DFT results

r²SCAN+U gives NiPtO4 in Cmmm an entropy of lattice vibrations at 50 K of 4.2 J/(mol K), an entropy of lattice vibrations at 100 K of 20.4 J/(mol K), an entropy of lattice vibrations at 200 K of 61.8 J/(mol K), an entropy of lattice vibrations at 298 K of 99.6 J/(mol K), an entropy of lattice vibrations at 600 K of 186.6 J/(mol K) and an entropy of lattice vibrations at 1000 K of 258.6 J/(mol K).
r²SCAN predicts that Zr2Ni3Rh3 in Pmmm, No. 47 has an energy above the hull (EAH) of 0.0 meV/atom, a cohesive energy of 5.81 eV per atom, a DOS at EF of 0.44 per eV per atom, a Sommerfeld parameter γ from the bare DOS at EF of 8.32 mJ/(mol K²) and a mass density of 9.80 g/cc.
r²SCAN gives Ta2Mn3Sn in P6_3/mmc, No. 194 an energy above the hull (EAH) of 56 meV/atom, a cohesive energy of 4.86 eV per atom, a DOS at EF of 0.55 per eV per atom, a Sommerfeld parameter γ from the bare DOS at EF of 7.80 mJ/(mol K²), a mass density of 11.27 g/cc and a SOC-corrected formation energy of -0.052 eV per atom.
r²SCAN predicts that Au8SnSb2 in P-1, No. 2 has an energy above the hull (EAH) of 76 meV/atom, a cohesive energy of 3.21 eV per atom, a DOS at EF of 0.36 per eV per atom, a Sommerfeld parameter γ from the bare DOS at EF of 9.3 mJ/(mol K²), a mass density of 13.99 g/cc and a SOC-corrected formation energy of 0.042 eV per atom.
r²SCAN gives La6AgAl2 in Immm, No. 71 an energy above the hull (EAH) of 79 meV/atom, a cohesive energy of 3.94 eV per atom, a DOS at EF of 1.05 per eV per atom, a Sommerfeld parameter γ from the bare DOS at EF of 22.32 mJ/(mol K²) and a mass density of 5.71 g/cc.
r²SCAN gives CrPt8 in I4/mmm, No. 139 an energy above the hull (EAH) of 0.0 meV/atom, a cohesive energy of 5.61 eV per atom, a DOS at EF of 1.48 per eV per atom, a Sommerfeld parameter γ from the bare DOS at EF of 31.41 mJ/(mol K²), a mass density of 19.77 g/cc and a SOC-corrected formation energy of -0.162 eV per atom.
PBEsol+DMFT gives Ta2CrMn2Fe in C2/m an electronic specific heat coefficient Cel/T of 60.12 mJ/(mol K²).
PBEsol+DMFT gives VNi in Cmmm an electronic specific heat coefficient Cel/T of 6.364 mJ/(mol K²).
PBEsol+DMFT gives TaRh2B4 in Immm, No. 71 (-1.5% axial strain in the [001] direction) an electronic specific heat coefficient Cel/T of 3.969 mJ/(mol K²).
r²SCAN+rVV10 gives La4BiSeS2 in P2/m, No. 10 an energy above the hull (EAH) of 44 meV/atom, a cohesive energy of 5.62 eV per atom, a DOS at EF of 0.45 per eV per atom, a Sommerfeld parameter γ from the bare DOS at EF of 8.48 mJ/(mol K²), a mass density of 6.58 g/cc and a SOC-corrected formation energy of -2.081 eV per atom.
r²SCAN+U gives FeAlO4 in I41md an energy above the hull (EAH) of 198 meV/atom, a DOS at EF of 0.15 per eV per atom, a Sommerfeld parameter γ from the bare DOS at EF of 2.04 mJ/(mol K²) and a mass density of 4.50 g/cc.
r²SCAN gives SrCu3 in Pmmn an energy above the hull (EAH) of 17 meV/atom, a cohesive energy of 3.41 eV per atom, a DOS at EF of 0.36 per eV per atom, a Sommerfeld parameter γ from the bare DOS at EF of 3.36 mJ/(mol K²) and a mass density of 5.89 g/cc.
r²SCAN+rVV10 gives amorphous Ge32S25Se43 (remark: a learned potential made the glass) a vibrational entropy S_vib at 300 K of 4.34 k_B per atom and a ZPE of 34.1 meV/atom.
PBEsol+DMFT gives NaLuRhSb in P-43m, No. 215 an electronic specific heat coefficient Cel/T of 3.232 mJ/(mol K²).
PBEsol+DMFT gives CoZn in Pmmn an electronic specific heat coefficient Cel/T of 19.144 mJ/(mol K²).
r²SCAN gives TaRuRhAl in F-43m, No. 216 an energy above the hull (EAH) of 100 meV/atom, a cohesive energy of 6.57 eV per atom, a DOS at EF of 0.60 per eV per atom, a Sommerfeld parameter γ from the bare DOS at EF of 5.68 mJ/(mol K²), a mass density of 11.62 g/cc and a SOC-corrected formation energy of -0.752 eV per atom.
r²SCAN+rVV10 predicts that Mg5TeSe4 in I-4m2, No. 119 has an entropy of lattice vibrations at 50 K of 45 J/(mol K), an entropy of lattice vibrations at 100 K of 120 J/(mol K), an entropy of lattice vibrations at 200 K of 244 J/(mol K), an entropy of lattice vibrations at 298 K of 333 J/(mol K), an entropy of lattice vibrations at 600 K of 500 J/(mol K) and an entropy of lattice vibrations at 1000 K of 625 J/(mol K).
r²SCAN gives Ca4ScIn5 in P4/mmm, No. 123 an energy above the hull (EAH) of 20 meV/atom, a cohesive energy of 3.00 eV per atom, a DOS at EF of 0.44 per eV per atom, a Sommerfeld parameter γ from the bare DOS at EF of 10.4 mJ/(mol K²) and a mass density of 4.80 g/cc.
PET-OMAD-S (machine-learned potential) gives A15 Zr3Sn a lowest optical-branch frequency at the BZ center (negative for an imaginary mode) of 81.39 cm^-1, an orientation-averaged linear thermal expansion coefficient αL(300 K) of 11.25 ppm/°C, a mode-averaged Grüneisen parameter at T = 300 K of 1.714, a heat capacity Cp at 300 K of 98.60 J/(mol K) and an entropy at 298.15 K of 160.68 J/(mol K).
r²SCAN gives Ba2RhPdIn4 in Amm2, No. 38 an energy above the hull (EAH) of 0.0 meV/atom, a cohesive energy of 3.54 eV per atom, a DOS at EF of 0.45 per eV per atom, a Sommerfeld parameter γ from the bare DOS at EF of 8.48 mJ/(mol K²) and a mass density of 7.34 g/cc.
r²SCAN gives Sr3Ca3Zn4 in Amm2 an energy above the hull (EAH) of 39 meV/atom, a cohesive energy of 1.91 eV per atom, a DOS at EF of 0.89 per eV per atom, a Sommerfeld parameter γ from the bare DOS at EF of 20.9 mJ/(mol K²) and a mass density of 3.34 g/cc.
r²SCAN predicts that Nb4As3 in Cmcm, No. 63 has an energy above the hull (EAH) of 24 meV/atom, a cohesive energy of 5.61 eV per atom, a DOS at EF of 0.50 per eV per atom, a Sommerfeld parameter γ from the bare DOS at EF of 8.33 mJ/(mol K²) and a mass density of 8.08 g/cc.
r²SCAN gives Mg3PdPt2Ga3 in P-62m, No. 189 an energy above the hull (EAH) of 34 meV/atom, a cohesive energy of 3.92 eV per atom, a DOS at EF of 0.31 per eV per atom, a Sommerfeld parameter γ from the bare DOS at EF of 6.57 mJ/(mol K²), a mass density of 8.80 g/cc and a SOC-corrected formation energy of -0.670 eV per atom.
PBEsol+DMFT gives Nb2MoZn in P4/mmm, No. 123 (-1.5% axial strain in the [110] direction) an electronic specific heat coefficient Cel/T of 4.760 mJ/(mol K²).
r²SCAN gives MgRu2O6 in P4_2/mnm, No. 136 a CV at 50 K of 11.7 J/(mol K), a CV at 100 K of 49.5 J/(mol K), a CV at 200 K of 121.5 J/(mol K), a CV at 298 K of 162.9 J/(mol K), a CV at 600 K of 205.2 J/(mol K) and a CV at 1000 K of 216.9 J/(mol K).
r²SCAN predicts that Ag2CuSb in P4/mmm, No. 123 has an energy above the hull (EAH) of 131 meV/atom, a cohesive energy of 2.91 eV per atom, a DOS at EF of 0.27 per eV per atom, a Sommerfeld parameter γ from the bare DOS at EF of 2.56 mJ/(mol K²), a mass density of 9.37 g/cc and a SOC-corrected formation energy of 0.133 eV per atom.
In the lab, BN (R3m) shows a heat capacity of 20.71 J/(mol K) (r-BN, 300 K). r²SCAN+rVV10 gives rhombohedral BN a CV at 50 K of 1.4 J/(mol K), a CV at 100 K of 4.8 J/(mol K), a CV at 200 K of 12.2 J/(mol K), a CV at 298 K of 19.4 J/(mol K), a CV at 600 K of 35.0 J/(mol K) and a CV at 1000 K of 43.2 J/(mol K).
r²SCAN predicts that MgAg4Ga2 in Fddd, No. 70 has an energy above the hull (EAH) of 54 meV/atom, a cohesive energy of 2.72 eV per atom, a DOS at EF of 0.22 per eV per atom, a Sommerfeld parameter γ from the bare DOS at EF of 3.64 mJ/(mol K²) and a mass density of 7.87 g/cc.
r²SCAN+U gives MnSc2TeO8 in Cmmm, No. 65 a CV at 50 K of 17 J/(mol K), a CV at 100 K of 70 J/(mol K), a CV at 200 K of 163 J/(mol K), a CV at 298 K of 217 J/(mol K), a CV at 600 K of 274 J/(mol K) and a CV at 1000 K of 289 J/(mol K).
r²SCAN+rVV10 gives Sc2SbTe in R3m, No. 160 an energy above the hull (EAH) of 92 meV/atom, a cohesive energy of 4.63 eV per atom, a DOS at EF of 0.76 per eV per atom, a Sommerfeld parameter γ from the bare DOS at EF of 7.16 mJ/(mol K²), a mass density of 5.53 g/cc and a SOC-corrected formation energy of -1.190 eV per atom.
r²SCAN predicts that 5H-CaAlSi in P-6m2, No. 187 has an energy above the hull (EAH) of 0.0 meV/atom, a cohesive energy of 3.89 eV per atom, a DOS at EF of 0.36 per eV per atom, a Sommerfeld parameter γ from the bare DOS at EF of 2.55 mJ/(mol K²) and a mass density of 2.37 g/cc.
r²SCAN predicts that Ti2Mo2C3 in C2/m, No. 12 has an energy above the hull (EAH) of 35 meV/atom, a cohesive energy of 6.83 eV per atom, a DOS at EF of 0.35 per eV per atom, a Sommerfeld parameter γ from the bare DOS at EF of 5.74 mJ/(mol K²) and a mass density of 6.78 g/cc.